{"formula": "FeSiN2", "sg": "Cc", "xc": "r²SCAN", "ΔHf [eV/atom]": -0.73}
{"formula": "Hg3FeF6", "sg": "R-3", "xc": "r2SCAN+U", "ΔHf [eV/atom]": -1.78}
{"formula": "TiWN", "sg": "P3m1", "xc": "r²SCAN", "ΔHf [eV/atom]": -0.85}
{"formula": "Sm3Ga5HfO14", "sg": "P1", "xc": "r²SCAN", "ΔHf [eV/atom]": -2.76}
{"formula": "cesium trichlorochromate(II) (CsCrCl3)", "sg": "C2221", "xc": "r2SCAN+rVV10", "ΔHf [eV/atom]": -1.89}
{"formula": "LaCoGe2", "sg": "Cmcm", "xc": "r²SCAN", "ΔHf [eV/atom]": -0.65}
{"formula": "NaMoF4", "sg": "P21/c", "xc": "r²SCAN", "ΔHf [eV/atom]": -2.75}
{"formula": "BaPd2P2", "sg": "P4/mmm", "xc": "r²SCAN", "ΔHf [eV/atom]": -0.90}